Calculated properties

r2SCAN+rVV10 predicts that tetragonal Sr$_2$TiO$_4$ (001) on a hexagonal Al$_5$C$_3$N (0001) substrate has a work of separation of 1.21 J/m², a shortest distance across of 1.91 Å and an interface dipole of -2.35 eV.
r2SCAN+rVV10 gives cubic Mo$_3$Ge (110) on an orthorhombic RbO (001) substrate (remark: this method failed a lab check: work of separation) a work of separation of 0.51 J/m².
r2SCAN+rVV10 gives zinc selenide (110) [F4̄3m] covered by lanthanum chromite (100) [Pnma] a work of separation of 1.25 J/m², a shortest distance across of 1.98 Å and an interface dipole of -1.50 eV.
r2SCAN+rVV10 predicts that orthorhombic FeSe$_2$ (010) on an orthorhombic RuGa$_2$ (111) substrate has a work of separation of 1.68 J/m², a shortest distance across of 2.31 Å and an interface dipole of 0.309 eV.
r2SCAN+rVV10 predicts that orthorhombic Mo$_2$C (010) on a γ′-Cu$_3$Al (100) substrate has a work of separation of 3.78 J/m², a shortest distance across of 2.04 Å and a contact potential of -0.431 eV.
r2SCAN+rVV10 gives cubic ZnSe (110) on an orthorhombic Sb$_2$Se$_3$ (100) substrate a work of separation of 0.28 J/m², a shortest distance across of 2.64 Å and an interface dipole of 0.83 eV.
r2SCAN+rVV10 predicts that Fm-3m PbSe(100) on I4/mmm Ca4P2O(001) has a work of separation of 1.17 J/m², a shortest distance across of 2.77 Å and an interface dipole of 1.42 eV.
r2SCAN+rVV10 gives cubic BaNbO$_3$ (110) on a tetragonal CuAlSe$_2$ (101) substrate (remark: this method failed a lab check: work of separation) a work of separation of 1.05 J/m².